Computed values

CaF2-type cobalt disilicide / DFT-HSE06 / unit cell volume (Z = 4): 148.6 Å³ / volume per atom: 12.38 Å³
Ni<sub>2</sub>LaGeN (Cmcm) / DFT-r2SCAN / unit cell volume (20 atoms): 291.9 Å³ / volume per atom: 14.60 Å³
Sn<sub>4</sub>AlAu<sub>5</sub> (P-1) / DFT-r2SCAN / volume of the conventional unit cell: 216.0 Å³ / number of atoms in the cell: 10
Fe<sub>2</sub>Ca<sub>3</sub>O<sub>5</sub> (Immm) / PET-OMat-S (machine-learned potential) / unit-cell volume: 262.2 Å³ / number of atoms in the cell: 20 / volume per atom: 13.11 Å³
AgNi<sub>2</sub>Ba<sub>2</sub> (Immm) / DFT-r2SCAN / unit cell volume: 248.3 Å³ / number of atoms in the cell: 10
ZnAu<sub>2</sub>PdBa<sub>8</sub> (P2/m) / DFT-r2SCAN / unit-cell volume (12 atoms): 590.5 Å³
VCoP2 (P-3m1) / DFT-r2SCAN / unit-cell volume (Z = 1): 51.84 Å³
CdPbSSe (P3m1) / DFT-r2SCAN / volume of the unit cell (4 atoms): 100.2 Å³
HfAl<sub>2</sub>BaO<sub>6</sub> (I-42m) / MACE-MPA-0 (machine-learned potential) / cell volume: 222.3 Å³ / number of formula units Z: 2 / volume per atom: 11.11 Å³
PtCuAsS<sub>2</sub> (Cmc2<sub>1</sub>) / DFT-r2SCAN / volume of the unit cell (Z = 4): 350.0 Å³ / volume per atom: 17.50 Å³
L12 Rh<sub>3</sub>Nb / MACE-MPA-0 (machine-learned potential) / unit-cell volume (Z = 1): 59.82 Å³
InRu<sub>5</sub>Sc<sub>6</sub> (Immm) / DFT-r2SCAN / volume of the unit cell (24 atoms): 410.6 Å³
B3 aluminum antimonide / DFT-r2SCAN / cell volume: 235.4 Å³ / number of atoms in the cell: 8 / volume per atom: 29.43 Å³
chalcopyrite silver indium selenide / DFT-PBEsol / cell volume (16 atoms): 437.1 Å³ / volume per atom: 27.32 Å³
AlBN<sub>2</sub> (Cm) / DFT-PBEsol / conventional cell volume (8 atoms): 72.00 Å³
LiLuO2 (C2/c) / DFT-HSE06 / volume of the unit cell (Z = 8): 383.0 Å³